First-principles data

Within r²SCAN+rVV10, C₁₁H₁₂Cl₃NO₃ (P-1) is found to have a conduction-band density-of-states effective mass of 5.4 m_0, an effective DOS N_c (T = 300 K) of 3.1e+20 cm^-3, an energy offset of the second conduction band from the first of 0.05 eV, an effective mass of holes of 12 m_0, a density-of-states mass m_d* for holes of 7.1 m_0 and a N_v at room temperature of 4.7e+20 cm^-3.
Within r²SCAN+rVV10, C₃H₁₂N₁₂O₃ (P-1) is found to have a conduction-band density-of-states effective mass of 15 m_0, an effective DOS N_c (T = 300 K) of 1.4e+21 cm^-3, an energy offset of the second conduction band from the first of 0.00 eV, an effective mass of holes of 17 m_0, a density-of-states mass m_d* for holes of 14 m_0 and a N_v at room temperature of 1.3e+21 cm^-3.